When ZrCo2Al5 (I4/mmm, No. 139) is calculated with r2SCAN meta-GGA, the elastic constant C11 is 255 GPa, the elastic constant C12 is 60.8 GPa, the elastic constant C13 is 84.9 GPa, the elastic constant C33 is 220 GPa, the elastic constant C44 is 110 GPa and the elastic constant C66 is 121 GPa.